At the DFT-r2SCAN level, CaMg2Au (space group Cmcm) shows a total magnetic moment per formula unit of 0.00 μB.
According to r²SCAN+rVV10, AgPt2Se3 (silver platinum selenide) (space group P-3m1) has a total magnetic moment per formula unit of 0.00 μB.
At the DFT-r2SCAN level, Na8Ca (space group I4/mmm) shows a magnetic moment per formula unit of 0.00 μB.
At the DFT-r2SCAN level, Sr5Mg4In4 (space group I4/m) shows a M_tot of 0.04 μB per formula unit.